The Y–Ca complex (Y_Hf–Ca_Hf) in monoclinic HfO2 [P21/c] was studied in r²SCAN, where its binding energy (positive if they attract) (Ca_Hf(-2) + Y_Hf(-1) → Ca_Hf–Y_Hf(-3)) equals -0.38 eV. The Hf–Al complex (Hf_Ge–Al_Ge) in alpha-quartz GeO2 was studied in r²SCAN, where its binding energy (positive if they attract) (Al_Ge(0) + Hf_Ge(0) → Al_Ge–Hf_Ge(0)) equals 0.04 eV and its binding energy (positive if they attract) (Al_Ge(-1) + Hf_Ge(0) → Al_Ge–Hf_Ge(-1)) equals -0.11 eV. Within HSE, the Ge–C complex (Ge_Zr–C_O) in monoclinic ZrO2 is found to have a binding energy (positive if they attract) (C_O(+2) + Ge_Zr(0) → C_O–Ge_Zr(+2)) of 3.02 eV and a binding energy (positive if they attract) (C_O(-2) + Ge_Zr(0) → C_O–Ge_Zr(-2)) of 1.43 eV. The Zr–O complex (Zr_Al–O_N) in wurtzite AlN was studied in HSE, where its binding energy (positive if they attract) (Fermi level at the valence band's top) equals -0.55 eV, its binding energy (positive if they attract) (Fermi level at mid-gap) equals -0.55 eV, its binding energy (positive if they attract) (Fermi level at the conduction band's bottom) equals 1.47 eV and its binding energy (positive if they attract) (between neutral defects) equals 1.30 eV.